DFT results

formula; symmetry; functional; largest lasting moment of a d shell in the paramagnet [μB]; largest instantaneous moment of a d shell [μB]
Ga2AgIr4Fe; P4/mmm; PBEsol+DMFT; 2.827; 2.993